Computed values

At the DFT (r2SCAN) level, a neutral vacancy on the silver sublattice (V_Ag) in AgAu7 (#225) (Ag-rich environment, 32 atoms per supercell) shows an E_f of 0.63 eV.
At the DFT (PBEsol) level, a neutral tellurium-on-selenium antisite defect (Te_Se) (6-fold site) in a sheet of Sb4SSe2Te3 (20-atom cell, μi = μi(pure element)) shows an E_f of 0.34 eV.
According to DFT (PBE), a neutral Sn vacancy in GeSnO4 (P21/c) (36-atom cell, from the pure elements) has an E_f of 10.83 eV.
At the PBE+D3(BJ) level, a neutral Se-on-W antisite (site 1 of 2) in NbW2MoSe8 (Pmm2) (24-atom cell, from the pure elements) shows an E_f of 3.58 eV.
At the SevenNet-l3i5 (machine-learned potential) level, a neutral Ge vacancy in LiGe2N3 (Cmc21) (36-atom cell, from the pure elements) shows an E_f of 8.90 eV.
At the PBE+D3(BJ) level, neutral copper at an interstitial site (Cu_i) in VSe2 (#164) (Se-rich environment, 24 atoms per supercell) shows an E_f of 0.48 eV.
At the DFT-LDA level, a neutral vacancy on the germanium sublattice (V_Ge) in Ge3N4 (#220) (Ge-rich environment, 28 atoms per supercell) shows an E_f of 8.80 eV.
According to MACE-MPA-0 (machine-learned potential), a neutral vacancy on the titanium sublattice (V_Ti) in HfTiO4 (#4) (24-atom cell, μi = μi(pure element)) has an E_f of 13.61 eV.
According to PBE+D3(BJ), a neutral selenium-on-sulfur antisite defect (Se_S) in W2SSe3 (#156) (24-atom cell, μi = μi(pure element)) has an E_f of 0.56 eV.
At the AM05 level, a neutral vacancy on the chlorine sublattice (V_Cl) in rock-salt RbCl (#225) (Rb-rich environment, 32 atoms per supercell) (remark: doubtful: it includes the strain energy of another functional's geometry) shows an E_f of 0.75 eV.
At the DFT-LDA level, neutral hydrogen at an interstitial site (H_i) in TiSnSSe3 (#156) (24-atom cell, μi = μi(pure element)) (remark: doubtful: it includes the strain energy of another functional's geometry) shows an E_f of -0.26 eV.
According to MACE-MPA-0+D3(BJ) (machine-learned potential), a neutral vacancy on the oxygen sublattice (V_O) (site 2 of 2) in orthorhombic NaO4Cl (36-atom cell, μi = μi(pure element)) has an E_f of 0.58 eV.